crystal	space group	method	net magnetic moment per formula unit [μB]
Ta3W13SnBi	I4mm	r²SCAN	0.00
Ag2S	P4_32_12	r²SCAN	0.00
Na2ZnSnO4	Pc	r²SCAN	0.00
Ba2CaMg	P4mm	r²SCAN	0.27
L12 Ni3Fe	Pm-3m	LDA	4.66
YTiCo4	F-43m	r²SCAN	3.6
Ag2MnSe2O8	C2/c	PBE+U	0.00
K2BaMnV2O8	P-3m1	r²SCAN	5.00
LiN4	I41/amd	r2SCAN+rVV10	0.00
MnSTe	P2/m	LDA (VWN)	2.63
Lu2CoRuO6	P21/m	r2SCAN+U	0.00
Cu2B2Se3S	C2	r²SCAN	0.00